Calculated properties

DFT-r2SCAN predicts that Bi2MgTe4 (space group R-3m) has a total magnetic moment per formula unit of 0.00 μB.